{"compound": "SnPbSeTe", "space_group": "P4mm, #99", "system": "+1.5% uniaxial strain along [001]", "method": "DFT (PBEsol)", "average lateral strain [%]": -0.085}
{"compound": "ordered MnClBr0.5I0.5", "space_group": "R3m, #160", "system": "+1% uniaxial strain along [0001]", "method": "r²SCAN+rVV10", "average lateral strain [%]": -0.113}
{"compound": "ZnCuPtSr", "space_group": "R3m, #160", "system": "+0.8% uniaxial strain along [1-100]", "method": "DFT (r2SCAN)", "average lateral strain [%]": -0.238}